Simulation summary

We ran r²SCAN+U on BaCo2O4 (space group Imm2) and found that its volume of the unit cell is 441.0 Å³ and its number of atoms in the cell is 28.